When C11H11CaNO7 [P-1, #2] is calculated with HSE06, the calculated bandgap energy is 3.05 eV.
We ran r²SCAN on HgZn3SeTe3 [Pmm2, #25] (shear strain of +3.38% between the [100] and [010] directions) (remark: without LO-TO splitting) and found that its ω_max(Γ) is 191 1/cm.